First-principles data

r²SCAN run on Ca2IrO4 (P-62m) (remark: the magnetic order is undecided) finished: net moment = 0.05 μB/atom
r2SCAN+U shifted to the HSE06 gap run on Ca3FeAlZr2SiO12 (I-42d) finished: onset of direct absorption at 1 per μm = 4.57 eV, calculated onset above band gap = 0.11 eV, onset of direct absorption at 10 per μm = 5.13 eV, direct absorption at 589 nm = 0.00 per μm, efficiency of an ideal solar cell 0.5 μm thick by direct absorption = 0.0 %
r²SCAN run on rutile-type rhenium dioxide finished: least plasma energy over polarisations = 3.80 eV, ratio of the second-greatest to the greatest of the three principal plasma energies = 0.51, share of sunlight that a flat surface absorbs = 41 %, transmittance of daylight through a film 20 nm thick = 21 %
r2SCAN+SOC run on AgBiS2 (silver bismuth sulfide) (R-3m), hole carriers (remark: The undoped crystal's own electrons and holes change the coefficient by 10 μV/K or more up to 10¹⁹ per cm³ at 600 K and up to 10²⁰ at 900 K, and the second set's often at heavier doping and lower temperature too. Those values hang on the gap, and on giving electrons and holes the same relaxation time. r2SCAN usually makes a gap too narrow. HSE06 gives these bands a gap of 0.67 eV) finished: Seebeck coefficient at 600 K (doping 1e+18 per cm³) = 222 μV/K, Seebeck coefficient at 600 K (doping 1e+19 per cm³) = 454 μV/K, Seebeck coefficient at 600 K (doping 1e+20 per cm³) = 299 μV/K, Seebeck coefficient at 600 K (doping 1e+21 per cm³) = 128 μV/K
v2-sregTM run on CuAg2In2 (P-3m1) finished: calculated band gap = 0.00 eV
r2SCAN+rVV10 run on amorphous zinc aluminum oxide (Al/(Zn+Al) = 0.33) (remark: a learned potential made the glass; this method failed its lab check; its conductivities tend to be low) finished: Allen-Feldman thermal conductivity at 300 K = 0.769 W/(m K), thermal diffusivity at 300 K = 0.303 mm²/s
r2SCAN+D3(BJ) run on Tl2H2TeSe (P-1) finished: highest zone-centre vibration of the computed cell = 4342 cm⁻¹, energy of mixing from TlHSe and TlHTe in the P-1 structure = 4.642 meV/atom
r²SCAN run on HfNiB3 (Cmcm) finished: states at Fermi level with spin-orbit coupling = 0.28 per eV per atom, cohesive energy with spin-orbit coupling = 6.48 eV/atom
r²SCAN run on TiMn2GaC2 (P63/mmc) finished: reflectance (450 nm) = 50 %, reflectance (550 nm) = 53 %, reflectance (633 nm) = 54 %, reflectance (650 nm) = 54 %
HSE12s run on Ba4As2ClI (P2/m), Se substituting for Cl, 1 in 4 finished: calculated widest gap near the Fermi level = 1.094 eV, calculated gap between filled and empty levels = 0.499 eV, net spin moment of the cell = 1 μB, largest spin moment on one atom = 0.514 μB
r²SCAN run on (103)-oriented La2BiO2 surface (Cmme) finished: surface energy = 0.71 J/m2
r2SCAN+rVV10 run on amorphous Hf67Al25Zr8 oxynitride with 48% N (remark: a learned potential made the glass) finished: density = 8.275 g/cm³, Young's modulus = 164.306 GPa, mean coordination of the cations = 5.517, mean bond length = 2.081 Å, formation energy = -2.605 eV/atom
r2SCAN+rVV10 run on C10H14O5 (P-1) finished: electron mass (at 6° from the normal to the bc plane) = 2.0 m_e, electron mass (at 6° from [011]) = 5.5 m_e, electron mass (at 32° from the normal to the ac plane) = 8.1 m_e
r2SCAN+U run on TiTa3O6 (R-3) finished: isochoric specific heat at 298 K = 0.280 J/(g K)
r²SCAN run on Y3Ru2Ge7 (Cmmm) finished: absorption of a small sphere in water (400 to 700 nm) = 14 μm²/μm³, absorption of a small sphere in water (700 to 1350 nm) = 5.9 μm²/μm³
r²SCAN run on Hf2TiRu3 (P4/mmm) finished: shear modulus = 108 GPa, Young's modulus = 277 GPa, Poisson ratio = 0.28, density = 12.2 g/cm³, hydrostatic bulk modulus = 214 GPa, universal anisotropy index = 0.40
r²SCAN run on Sr2Zn3Al4Si (P-4m2) finished: unscreened plasma energy of free electrons = 4.16 eV, least unscreened plasma energy over polarisations = 2.95 eV, lowest plasmon = 12.87 eV, sunlight absorbed by an opaque piece = 40 %, daylight through a 10 nm film = 19 %, width of hyperbolic range = 0.00 eV
r2SCAN with HSE06 band edges run on crystalline Ti3HfN4 on amorphous HfO2 (remark: a learned potential made the glass; doubtful) finished: hole barrier = 4.525 eV
Boltzmann equation in the hybrid HSE06 run on NbBO4 (I41/amd), temperature: 300 finished: mean lattice thermal conductivity at 300 K by the Boltzmann equation in HSE06 = 40.62 W/(m K), lattice thermal conductivity in its worst direction at 300 K by the Boltzmann equation in HSE06 = 36.07 W/(m K), ratio of the best direction's lattice thermal conductivity to the worst's at 300 K by the Boltzmann equation in HSE06 = 1.38, mean width of the phonons, as a share of their frequency, at 300 K by the Boltzmann equation in HSE06 = 0.62 %, share of the lattice thermal conductivity that is tunnelling between modes at 300 K by the Boltzmann equation in HSE06 = 1.26 %
r2SCAN+rVV10 run on GaGeSe (R-3m) finished: shear modulus = 24 GPa, Young's modulus = 60 GPa
r²SCAN run on Mg3Cu8Zn (R3m) finished: absorption of a small sphere in water (400 to 700 nm) = 23 μm²/μm³, absorption of a small sphere in water (700 to 1350 nm) = 1.4 μm²/μm³
r²SCAN run on ScAsTe (P4/nmm) finished: net moment = 0.00 μB/atom
r2SCAN+rVV10 run on a-Ge-Se-S-P (27 at.% Se, 22 at.% S and 12 at.% P, balance Ge) (remark: a learned potential made the glass; this method failed its lab check; its conductivities tend to be low) finished: Allen-Feldman thermal conductivity (600 K) = 0.210 W/(m K)
r²SCAN run on AmTa2O7 (C2/m) finished: effective density of valence states at 300 K = 2.7e+20 per cm³, distance to the next valence band of its spin = 0.08 eV, distance to the valence top of the other spin = 0.52 eV
r²SCAN run on MnAgAu (I4mm) finished: volume = 16.7 Å³/atom
r²SCAN run on Co5Ni7 (Cmmm) finished: log moment slope with log volume = 0.51, hydrostatic bulk modulus = 222 GPa
r²SCAN run on Ca3Cu2Zn4 (C2/m) finished: interband ε2 (0.5 eV) = 101, interband ε2 (0.75 eV) = 48, interband ε2 (1 eV) = 27, interband ε2 (1.25 eV) = 21, interband ε2 (1.5 eV) = 19, interband ε2 (2 eV) = 11
PBEsol run on SrZrSO6 (P312), under +1.2% shear between [11-20] and [0001] finished: lowest optical phonon at the zone centre (negative if imaginary) = 42.69 cm⁻¹, mean electronic relative permittivity = 3.764, long-wavelength refractive index (mean over directions) = 1.940
r²SCAN run on Sc6RuGa5 (Cmmm) finished: reflectance (450 nm) = 53 %, reflectance (550 nm) = 54 %, reflectance (633 nm) = 57 %, reflectance (650 nm) = 58 %
r²SCAN run on BaY(BO3)2 (R-3) finished: shear modulus = 27.4 GPa, Young's modulus = 73.4 GPa, Poisson ratio = 0.34, density = 3.98 g/cm³, hydrostatic bulk modulus = 71.5 GPa, universal anisotropy index = 2.0
r²SCAN run on Mo3Si4 (I4/mmm) finished: elastic constant (C11) = 381 GPa, elastic constant (C12) = 144 GPa, elastic constant (C13) = 134 GPa, elastic constant (C33) = 467 GPa, elastic constant (C44) = 212 GPa, elastic constant (C66) = 210 GPa
r²SCAN run on SrAl4 (I4/mmm) finished: highest mode slope = 9.5 cm-1/GPa, highest mode Gruneisen parameter = 1.48, least Gruneisen parameter of modes from 50 cm-1 = 1.16, bulk modulus = 57 GPa